Calculated properties

[r2SCAN+rVV10] Y₂AuSb₄ (P4̄m2): formation energy relative to the convex hull = 40 meV atom⁻¹, cohesive energy per atom = 4.19 eV/atom, N(E_F) = 0.38 per eV per atom, bare Sommerfeld coefficient = 6.30 mJ/(mol K²), ρ = 7.80 g/cm3, ΔH_f (incl. SOC) = -0.818 eV/atom
[PBEsol+DMFT] ordered Zr₂.₅Ti₀.₅Sn (I4/mmm): Sommerfeld parameter γ = 12.924 mJ/(mol K²)
[DFT (r2SCAN)] ordered TaAs₀.₇₅P₁.₂₅ (P1): mean coefficient of linear thermal expansion at T = 300 K = 5.851 10⁻⁶/K, Grüneisen constant γ at 300 K = 1.270, Cp (300 K) = 67.17 J/(mol K), third-law entropy at 298.15 K = 76.53 J/(mol K)
[PBEsol+DMFT] ZrRuSi (P6̄2m): Sommerfeld parameter γ = 3.375 mJ/(mol K²)
[DFT (r2SCAN)] ScMg₂Zn (Cmcm): formation energy relative to the convex hull = 59 meV atom⁻¹, cohesive energy per atom = 2.38 eV/atom, N(E_F) = 0.56 per eV per atom, bare Sommerfeld coefficient = 5.24 mJ/(mol K²), ρ = 3.32 g/cm3
[DFT (r2SCAN)] Nb₂NiZn (P4/mmm): formation energy relative to the convex hull = 102 meV atom⁻¹, cohesive energy per atom = 4.85 eV/atom, N(E_F) = 0.90 per eV per atom, bare Sommerfeld coefficient = 8.44 mJ/(mol K²), ρ = 8.61 g/cm3
[DFT (r2SCAN)] Sc₂AgAl₉ (P4/mmm): formation energy relative to the convex hull = 57 meV atom⁻¹, cohesive energy per atom = 3.87 eV/atom, N(E_F) = 0.33 per eV per atom, bare Sommerfeld coefficient = 9.4 mJ/(mol K²), ρ = 3.61 g/cm3
[DFT (r2SCAN)] Zr6Sb2As (Amm2): formation energy relative to the convex hull = 10 meV atom⁻¹, cohesive energy per atom = 5.52 eV/atom, N(E_F) = 0.91 per eV per atom, bare Sommerfeld coefficient = 19.35 mJ/(mol K²), ρ = 7.35 g/cm3, ΔH_f (incl. SOC) = -0.843 eV/atom